Calculated properties

Formula & Space group & Functional & Conduction-band effective mass [mₑ] \\
\hline
Br₆LiNpRb & P3̄1c & r2SCAN+rVV10 & 46.00 \\